Task: estimate the DFT-PBEsol result for GeRu4Si3Sr2 in Amm2, orthorhombic (remark: doubtful: it relaxed to a cell whose proportions differ from the given one's by over 8%).
Answer: DOS near EF (about ±0.4 eV) 0.437 states/eV per atom, shear modulus (VRH average) 65.55 GPa, Hill-averaged Young's modulus 158.8 GPa, highest Gamma-point phonon wavenumber of the calculated cell 410.4 cm^-1, mixing energy relative to SrRu2Ge2 and SrRu2Si2 in the I4/mmm structure -3.156 meV/atom and Poisson's ratio (Voigt–Reuss–Hill average) 0.211

Q: What does r2SCAN+SOC give for Nb2Ti in I4/mmm, tetragonal?
A: The DOS near EF (about ±0.4 eV) is 1.526 states/eV per atom.

Task: estimate the AM05 result for CoIr10Ni in I4/mmm, tetragonal.
Answer: DOS near EF (about ±0.4 eV) 1.119 states/eV per atom, spin polarization near EF -9.73 % and largest local magnetic moment (spin contribution) 1.402 μB

Task: estimate the r2SCAN+rVV10 result for La2O in P4/mmm, tetragonal.
Answer: DOS near EF (about ±0.4 eV) 0.861 states/eV per atom

Task: estimate the DFT-PBEsol result for Cd incorporated on the Pd sublattice (Cd_Pd) (site 4 of 4) in Bi2Pd9Zn in P4/mmm, tetragonal (5.56% Cd doping).
Answer: DOS near EF (about ±0.4 eV) 0.399 states/eV per atom

Q: What does DFT (LDA) give for As2PTe3 in P-3m1, trigonal?
A: The DOS near EF (about ±0.4 eV) is 0.221 states/eV per atom.

Q: What does hybrid DFT (HSE06) give for V substituting for W in TaW2Mo5 in I4/mmm (1 in 8)?
A: The DOS near EF (about ±0.4 eV) is 0.380 states/eV per atom.

Q: What does optB88-vdW give for Al2CdW in I4/mmm, tetragonal?
A: The DOS near EF (about ±0.4 eV) is 0.203 states/eV per atom.

Q: What does DFT (r2SCAN) give for AuCuPt7 in Imm2, orthorhombic?
A: The DOS near EF (about ±0.4 eV) is 1.151 states/eV per atom and the mixing energy relative to Pt8Au and Cu8Au in the Immm structure is -45.47 meV/atom.

Task: estimate the DFT (LDA) result for Sn incorporated on the Al sublattice (Sn_Al) in AlC3Nb4 MAX phase (25% Sn doping).
Answer: DOS near EF (about ±0.4 eV) 0.341 states/eV per atom

Task: estimate the MS-PBEl result for As2BiY3 in P-3m1, trigonal (P-3m1 ordering, 33% unlike pairs).
Answer: DOS near EF (about ±0.4 eV) 0.189 states/eV per atom

Q: What does WC give for Ni incorporated on the Cu sublattice (Ni_Cu) in Al2CoCu in Fm-3m, cubic (1 of 8 replaced)?
A: The DOS near EF (about ±0.4 eV) is 0.520 states/eV per atom.

Q: What does LDA (VWN) give for Cr3Si-type Nb3Pt?
A: The DOS near EF (about ±0.4 eV) is 1.110 states/eV per atom.

Q: What does r2SCAN+D3(BJ)-ATM give for Ge incorporated on the Sn sublattice (Ge_Sn) (next to 1 Pt and 1 Sn) in PtSn3Sr3 in P-1, triclinic (1 of 12 replaced)?
A: The DOS near EF (about ±0.4 eV) is 0.402 states/eV per atom.

Task: estimate the WC result for D022 vanadium trialuminide in I4/mmm, tetragonal.
Answer: DOS near EF (about ±0.4 eV) 0.288 states/eV per atom

Task: estimate the r2SCAN+rVV10 result for MoNb2S8Ta in P-6m2, hexagonal.
Answer: DOS near EF (about ±0.4 eV) 0.507 states/eV per atom

Q: What does AM05 give for Ag incorporated on the Ir sublattice (Ag_Ir) (site 2 of 3) in Ir5PtW2 in Amm2, orthorhombic (1 of 20 replaced)?
A: The DOS near EF (about ±0.4 eV) is 0.701 states/eV per atom.

Task: estimate the hybrid DFT (HSE06) result for a neutral Yb vacancy in YbB2 in P6/mmm (54-atom cell).
Answer: DOS near EF (about ±0.4 eV) 0.249 states/eV per atom

Q: What does rev-vdW-DF2 give for Al incorporated on the Ti sublattice (Al_Ti) in Se4TiZr in P2/m, monoclinic (1 of 4 replaced)?
A: The DOS near EF (about ±0.4 eV) is 0.234 states/eV per atom.

Task: estimate the DFT (r2SCAN) result for Mo substituting for Ir in IrAl3 in P63/mmc (25% Mo).
Answer: DOS near EF (about ±0.4 eV) 0.234 states/eV per atom

Task: estimate the WC result for In substituting for Au (8-fold site) in Ca2Au3Zn4Sn in C222 (1 in 9).
Answer: DOS near EF (about ±0.4 eV) 0.402 states/eV per atom

Q: What does DFT-PBEsol give for Au2SnU in R-3m, rhombohedral (+0.75% uniaxial deformation along [1-100])?
A: The DOS near EF (about ±0.4 eV) is 1.723 states/eV per atom, the largest local magnetic moment (spin contribution) is 2.031 μB, the E(ε) − E(0) is 0.232 meV/atom and the σ (uniaxial, tension positive) is 0.401 GPa.

Task: estimate the r2SCAN+SOC result for a neutral C vacancy (site 3 of 3) in Ge7Si2C3 in Cm (36-atom cell).
Answer: DOS near EF (about ±0.4 eV) 0.119 states/eV per atom

Task: estimate the DFT (LDA) result for Cd incorporated on the Cu sublattice (Cd_Cu) (next to 3 Ag, 3 Co and 6 Cu) in Ag2CoCu in P3m1, trigonal (16.7% Cd doping).
Answer: DOS near EF (about ±0.4 eV) 0.662 states/eV per atom, spin polarization near EF -51.13 %, cell spin magnetic moment 9.53 μB and largest local magnetic moment (spin contribution) 1.678 μB

Task: estimate the DFT (r2SCAN) result for Cu incorporated on the Ga sublattice (Cu_Ga) in Au4GaGe3La2 in P-4m2, tetragonal (1 of 4 replaced).
Answer: DOS near EF (about ±0.4 eV) 0.354 states/eV per atom

Task: estimate the DFT (r2SCAN) result for InN2Ti3 in P63/mmc, hexagonal.
Answer: DOS near EF (about ±0.4 eV) 0.510 states/eV per atom

Q: What does DFT-PBEsol give for CuGa3In2O6 in C2/m, monoclinic (+3% biaxial strain parallel to (001), zero out-of-plane strain)?
A: The DOS near EF (about ±0.4 eV) is 0.210 states/eV per atom, the E(ε) − E(0) is 19.97 meV/atom and the average in-plane stress (σxx + σyy)/2 (tensile > 0) is 8.200 GPa.

Q: What does DFT-PBEsol give for GeHf2Si2TiZr3 in Amm2, orthorhombic?
A: The DOS near EF (about ±0.4 eV) is 0.690 states/eV per atom and the mixing energy relative to Zr3Ti3GeSi2 and Zr3Hf3GeSi2 in the P-62m structure is 4.929 meV/atom.

Q: What does HISS give for Ba3Nb4O12 in Im-3m, cubic (remark: doubtful)?
A: The DOS near EF (about ±0.4 eV) is 0.147 states/eV per atom.

Q: What does DFT (r2SCAN) give for Hf15Ru in Pm-3m?
A: The DOS near EF (about ±0.4 eV) is 1.340 states/eV per atom.

Task: estimate the HSE12s result for MoNi2Si3 in Pmc21, orthorhombic.
Answer: DOS near EF (about ±0.4 eV) 0.171 states/eV per atom

Q: What does MS-PBEl give for AsHg2Sb3Sn2 in Fmm2, orthorhombic?
A: The DOS near EF (about ±0.4 eV) is 0.183 states/eV per atom.